Task: estimate the HSE06 hybrid DFT result for BaSrPdO3 (space group C2/m).
Answer: calculated smallest direct band-gap energy E_g,dir 2.28 eV and calculated E_g (with SOC) 2.01 eV